{"formula": "Ti2CoNiSi2", "sg": "Amm2, #38", "xc": "MACE-MPA-0 (machine-learned potential)", "unit cell volume [Å³]": 469.9, "number of atoms in the cell": 36}
{"formula": "VCrGaN", "sg": "Pmma, #51", "xc": "r2SCAN", "unit cell volume [Å³]": 188.0, "number of atoms in the cell": 16, "volume per atom [Å³]": 11.75}
{"formula": "Pb2CuO4", "sg": "I4/mmm, #139", "xc": "TM", "unit cell volume (14 atoms) [Å³]": 182.8, "volume per atom [Å³]": 13.06}
{"formula": "Ge4S3Se", "sg": "I4/mmm, #139", "xc": "r²SCAN+SOC", "unit cell volume (16 atoms) [Å³]": 324.7, "volume per atom [Å³]": 20.29}